Calculated properties

crystal, space group, system, method, result
BiSnInAu3, R3, shear strain of +3.6% between the [11-20] and [1-100] directions, PET-OMAD-S (machine-learned potential), lowest zone-centre optic mode frequency (negative when imaginary) 27.89 cm-1
PbPdSiP4O14, P21/m, -, r2SCAN, single-crystal elastic constant C44 31.8 GPa; single-crystal elastic constant C55 51.3 GPa; single-crystal elastic constant C66 61.6 GPa; single-crystal elastic constant C15 9.5 GPa; single-crystal elastic constant C25 18.1 GPa; single-crystal elastic constant C35 23.0 GPa
CsIOF4, Pnma, -, r2SCAN, shear elastic modulus 6.4 GPa; elastic modulus 16.5 GPa; Poisson's ratio 0.30; ρ 4.06 g/cm^3; B 13.1 GPa; AU 0.68
PdIrMgY, F-43m, Mössbauer signal from 193Ir nuclei, r2SCAN, Ir isomer shift δ (vs. Ir metal) 1.21 mm/s; electric quadrupole splitting at the iridium nucleus 0.00 mm/s